Computed values

Crystal, Space group, Method, Result
Na₂O₈PdSe₂, #2, DFT-r2SCAN, elastic constant (C44) 12.6 GPa; elastic constant (C55) 12.1 GPa; elastic constant (C66) 16.5 GPa; elastic constant (C14) -6.5 GPa; elastic constant (C15) 9.0 GPa; elastic constant (C16) -4.3 GPa
ordered Na₂.₅Li₁.₅TiS₄, #15, DFT-r2SCAN, elastic constant (C11) 57.8 GPa; elastic constant (C12) 16.0 GPa; elastic constant (C13) 19.8 GPa; elastic constant (C22) 62.0 GPa; elastic constant (C23) 23.0 GPa; elastic constant (C33) 48.5 GPa
Cu2ScF8, C2/m, DFT-r2SCAN, elastic constant (C44) 31.2 GPa; elastic constant (C55) 20.5 GPa; elastic constant (C66) 33.2 GPa; elastic constant (C15) -23.0 GPa; elastic constant (C25) 5.0 GPa; elastic constant (C35) -4.6 GPa
Ga₄IrRu₃, #47, DFT-r2SCAN, elastic constant (C44) 88.3 GPa; elastic constant (C55) 115 GPa; elastic constant (C66) 116 GPa
BaGa₂MgPt₂, #164, DFT-r2SCAN, elastic constant (C11) 150 GPa; elastic constant (C12) 71.2 GPa; elastic constant (C13) 45.2 GPa; elastic constant (C33) 106 GPa; elastic constant (C44) 21.7 GPa; elastic constant (C14) 4.9 GPa
Br₆RbTl₅, #12, r2SCAN+rVV10, elastic constant (C44) 15.5 GPa; elastic constant (C55) 15.5 GPa; elastic constant (C66) 8.8 GPa; elastic constant (C15) -9.5 GPa; elastic constant (C25) 9.5 GPa; elastic constant (C35) 0.0 GPa
Ba2SrMoO6, C2/m, DFT-r2SCAN, elastic constant (C46) -7.2 GPa
Cu₇Ge₃, #12, DFT-r2SCAN, elastic constant (C46) -4.3 GPa
CoRhTe4, P2/m, r2SCAN+rVV10, elastic constant (C46) -10.1 GPa
Sc3MgIn4, I4/mmm, DFT-r2SCAN, elastic constant (C11) 120 GPa; elastic constant (C12) 31.3 GPa; elastic constant (C13) 47.3 GPa; elastic constant (C33) 116 GPa; elastic constant (C44) 48.0 GPa; elastic constant (C66) 47.4 GPa
Ca₂NbO₆W, #14, r2SCAN+U, elastic constant (C44) 77.5 GPa; elastic constant (C55) 63.8 GPa; elastic constant (C66) 116 GPa; elastic constant (C15) 6.0 GPa; elastic constant (C25) 11.8 GPa; elastic constant (C35) -23.5 GPa
SSn, #2, r2SCAN+rVV10, elastic constant (C11) 70.7 GPa; elastic constant (C12) -1.5 GPa; elastic constant (C13) 8.9 GPa; elastic constant (C22) 45.9 GPa; elastic constant (C23) 6.3 GPa; elastic constant (C33) 50.4 GPa